DFT results

the copper mercury indium telluride CuHgInTe₃ (C222) was studied in r²SCAN+rVV10, where its conventional cell volume (24 atoms) equals 753.1 Å³.
Nb2NiCo3 (P63/mmc) was studied in PET-OMat-S (machine-learned potential), where its conventional cell volume equals 153.3 Å³ and its number of formula units Z equals 2.
LuScAl2O6 (R3) was studied in DFT (PBEsol), where its conventional cell volume (hexagonal axes, Z = 3) equals 298.1 Å³.
Within r2SCAN meta-GGA, Hf3WSi8 (Amm2) is found to have a conventional cell volume of 375.1 Å³ and a number of formula units Z of 2.
ZnAl₂O₄ spinel (Fd3̄m) was studied in r²SCANh, where its conventional cell volume equals 523.6 Å³, its number of atoms in the cell equals 56 and its volume per atom equals 9.350 Å³.
Mg3P16Te3 (Pmn21) was studied in r²SCAN+rVV10, where its conventional cell volume equals 1074 Å³ and its number of formula units Z equals 2.
Within r2SCAN meta-GGA, BaTa2O6 (Fm-3m) is found to have a conventional cell volume (36 atoms) of 508.0 Å³ and a volume per atom of 14.11 Å³.
Within r2SCAN meta-GGA, the thallium praseodymium molybdenum oxide TlPrMo₂O₈ (Pbcn) is found to have a conventional cell volume of 805.0 Å³ and a number of atoms in the cell of 48.
Within r2SCAN meta-GGA, VAgGa2 (P4/mmm) is found to have a conventional cell volume (Z = 1) of 60.33 Å³.
the gallium aluminum antimonide GaAlSb₂ (P3m1) was studied in PET-MAD-S 1.6 (machine-learned potential), where its conventional cell volume equals 116.9 Å³, its number of formula units Z equals 1 and its volume per atom equals 29.23 Å³.
Within r2SCAN meta-GGA, intermetallic ZrCuAuAl (P6₃mc) is found to have a conventional cell volume of 135.3 Å³ and a number of atoms in the cell of 8.
intermetallic ThNi₂Pt₃ (P6/mmm) was studied in r2SCAN meta-GGA, where its conventional cell volume equals 99.24 Å³ and its number of formula units Z equals 1.
intermetallic Fe₂CoAl₄ (I4/mmm) was studied in PET-OMat-S (machine-learned potential), where its conventional cell volume equals 182.9 Å³ and its number of atoms in the cell equals 14.
Within DFT-LDA, LuInB₂O₆ (R3̄) is found to have a conventional cell volume (hexagonal axes) of 315.2 Å³, a number of formula units Z of 3 and a volume per atom of 10.51 Å³.
Within DFT (PBEsol), Sr₄Sb₂O (I4mm) is found to have a conventional cell volume of 418.2 Å³ and a number of atoms in the cell of 14.
AgHgS (Cmcm) was studied in r2SCAN meta-GGA (remark: doubtful: it relaxed to a cell whose proportions differ from the given one's by over 8%), where its conventional cell volume equals 312.9 Å³, its number of atoms in the cell equals 12 and its volume per atom equals 26.07 Å³.
Within r2SCAN meta-GGA, the barium bismuth tantalum oxide Ba₂BiTaO₆ (P4/mmm) is found to have a conventional cell volume (Z = 1) of 158.9 Å³.
Ba3Tb2P4S16 (Pbcn) was studied in DFT (PBE), where its conventional cell volume equals 2595 Å³, its number of formula units Z equals 4 and its volume per atom equals 25.95 Å³.
Within r²SCAN+D3(BJ), GaAsSiTe (P3m1) is found to have a conventional cell volume of 104.7 Å³ and a number of formula units Z of 1.
the barium tin titanium oxide Ba₃SnTi₂O₉ (P4/mmm) was studied in PBE+U, where its conventional cell volume (Z = 1) equals 207.7 Å³.
Within r2SCAN meta-GGA, Fe4C2AsCl (P-6m2) is found to have a conventional cell volume (Z = 1) of 92.11 Å³.
the strontium iron rhodium phosphide SrFeRhP₂ (I4̄m2) was studied in DFT (PBEsol), where its conventional cell volume equals 169.8 Å³, its number of formula units Z equals 2 and its volume per atom equals 16.98 Å³.
Within DFT (PBEsol), the zirconium iron hydride ZrFeH (Pmma) is found to have a conventional cell volume of 66.84 Å³ and a number of atoms in the cell of 6.
the yttrium cobalt silicide YCo₉Si₂ (I4₁/amd) was studied in r2SCAN meta-GGA, where its conventional cell volume (Z = 4) equals 586.6 Å³.
Within DFT (PBEsol), the cobalt nickel telluride CoNiTe₄ (C2/m) is found to have a conventional cell volume (Z = 2) of 260.6 Å³ and a volume per atom of 21.72 Å³.
Within DFT (PBEsol), ordered NaHgAs₀.₅P₀.₅ (P4̄m2) is found to have a conventional cell volume (6 atoms) of 134.1 Å³ and a volume per atom of 22.34 Å³.
intermetallic PtCu₂Al (P4/mmm) was studied in DFT (PBEsol), where its conventional cell volume equals 51.48 Å³ and its number of atoms in the cell equals 4.
AlNbMoO7 (R3) was studied in r2SCAN meta-GGA, where its conventional cell volume (hexagonal axes) equals 576.9 Å³, its number of formula units Z equals 3 and its volume per atom equals 19.23 Å³.
Sc12Cu5Sn (Immm) was studied in r2SCAN meta-GGA, where its conventional cell volume (36 atoms) equals 740.2 Å³ and its volume per atom equals 20.56 Å³.
Within DFT (PBE), TaSiGe2 (R3m) is found to have a conventional cell volume (hexagonal axes) of 281.0 Å³, a number of atoms in the cell of 12 and a volume per atom of 23.42 Å³.
Cd₃Mg₄ZnS₅Se₃ (Cm) was studied in DFT (PBE), where its conventional cell volume equals 804.1 Å³, its number of formula units Z equals 2 and its volume per atom equals 25.13 Å³.
Within HSE06 hybrid DFT, intermetallic MgCo₂In (Fm3̄m) is found to have a conventional cell volume of 221.2 Å³ and a number of atoms in the cell of 16.